Calculated properties

Na2CdSnS4 (I-4) | vdW-DF3-opt1 | cell volume 413.3 Å³ | number of formula units Z 2
Co4GeSi3 (#38) | MACE-MPA-0 (machine-learned potential) | volume of the conventional unit cell 184.6 Å³ | number of formula units Z 2
Ba4Se3SI4 (#5) | HSE06 | unit cell volume 947.5 Å³ | number of atoms in the cell 24 | volume per atom 39.48 Å³
SbB3Se6 (#2) | r²SCAN+rVV10 | unit-cell volume (20 atoms) 541.4 Å³ | volume per atom 27.07 Å³